| Crystal | Symmetry | Case | Functional | Result |
|---|---|---|---|---|
| Y2Pd3PtGe4 | P-4m2 | - | r²SCAN | DOS at the Fermi level (SOC included) 0.50 per eV per atom |
| SrAu2S4O16 | C2/c | - | r²SCAN | volume per atom 16 A^3/atom |
| GaDyTl2I6 | R3 | - | r2SCAN+rVV10 | ΔE_f -1.0 eV/atom |
| PuUTl2Br8 | P2/m | - | r2SCAN+U | ΔE_f -1.5 eV/atom |
| In2AgSbTe2 | Cmc2_1 | - | r2SCAN+rVV10 shifted to the HSE06 gap | zero-frequency electronic refractive index 3.54; high-frequency dielectric constant 12.5; n at 589 nm 3.51; long-wavelength birefringence 0.391; Δn at 589 nm 0.708; photon energy at which the direct absorption coefficient reaches 1 μm⁻¹ 0.58 eV |
| ordered Ga0.875Al0.125As | F-43m | absolute temperature 600 K | r²SCAN | κ_lat 15 W m⁻¹ K⁻¹; phonon thermal conductivity of the isotopically pure crystal 15 W m⁻¹ K⁻¹; lattice contribution to the thermal conductivity with 100 nm grains 7.2 W m⁻¹ K⁻¹; phonon thermal diffusivity 8.4 mm²/s; constant-volume heat capacity 1.78 MJ/(m³ K); heat-capacity-weighted anharmonic linewidth-to-frequency ratio in percent 1.0 |
| Cr2SrP2 | I4/mmm | - | r²SCAN | average imaginary part of the interband relative permittivity (800–2500 nm) 16 |
| SrNiRhGa2 | P4/nmm | - | LDA | ΔE_f -0.6 eV/atom |